With r2SCAN, we obtain for Sm$_{2}$SnS$_{5}$ [No. 55] a bulk modulus of 82 GPa.